DFT results

[r2SCAN+rVV10] TiVMoSe5 in P-3: unit cell volume (Z = 8) = 1338 Å³, volume per atom = 20.91 Å³
[PBE+D3(BJ)] CuAu-I ordered InGaAs2 in P-4m2: unit cell volume = 103.5 Å³, number of atoms in the cell = 4
[WC] rock-salt CsBr in Fm-3m: unit cell volume (Z = 4) = 370.1 Å³
[r2SCAN+rVV10] TlCdF3 in P4/nmm: unit cell volume (10 atoms) = 163.7 Å³
[DFT-PBEsol] Hf3Mo2C2N3 in R3m: unit cell volume (hexagonal axes, 30 atoms) = 334.5 Å³
[N12-SX] Ag2PbSnCl6 in R3: unit cell volume (hexagonal axes, Z = 3) = 892.4 Å³, volume per atom = 29.75 Å³
[r2SCAN+rVV10] CoRe2O8 in C2/m: unit cell volume = 312.0 Å³, number of atoms in the cell = 22
[DFT-r2SCAN] FePtSi2 in P4/mmm: unit cell volume = 50.46 Å³, number of formula units Z = 1, volume per atom = 12.62 Å³
[r2SCAN+rVV10] LiScBr4 in P2/m: unit cell volume (6 atoms) = 159.1 Å³
[PET-OMat-S (machine-learned potential)] CdSiPBi in I2_12_12_1: unit cell volume = 441.6 Å³, number of atoms in the cell = 16
[DFT-r2SCAN] ZrFeIr in Imma: unit cell volume (12 atoms) = 190.6 Å³
[DFT-r2SCAN] Li6AlSn in P4/mmm: unit cell volume (Z = 1) = 139.4 Å³
[r2SCAN+rVV10] Pb2F3 in Pmc21: unit cell volume (80 atoms) = 1389 Å³
[DFT-r2SCAN] Fe2P-type Pt2Ge in P-62m: unit cell volume = 139.3 Å³, number of formula units Z = 3
[DFT-PBEsol] Li2Ba2SbBi in P-6m2: unit cell volume (6 atoms) = 188.4 Å³
[optB88-vdW] SrPdCuAsSb in P4/nmm: unit cell volume = 215.3 Å³, number of formula units Z = 2